Simulation summary

[DFT (r2SCAN)] Rh [Fm-3m]: electronic density of states near the Fermi level (within about 0.4 eV) = 1.353 states/eV per atom, shear modulus (VRH average) = 162.4 GPa, E_VRH = 409.2 GPa, C11 = 448.5 GPa, C12 = 201.1 GPa, C44 = 194.9 GPa [experiment: shear modulus 153 GPa, Young's modulus 372 GPa (298 K), C11 413 GPa (single crystal), C12 194 GPa (fcc, 300 K), C44 184 GPa (fcc, 300 K)]
[r²SCAN with spin–orbit coupling] PbAg2O2 [No. 15], holes in the valence band: maximum S²σ/τ at 300 K = 17 ×10¹⁰ W/(m K² s), maximum S²σ/τ at 600 K = 30 ×10¹⁰ W/(m K² s), maximum S²σ/τ at 900 K = 39 ×10¹⁰ W/(m K² s)